crystal  functional  shortest distance across [Å]  interface dipole [eV]
Fm-3m Au(110) on I-42d CdSnP2(110)  r²SCAN+rVV10  2.34  0.215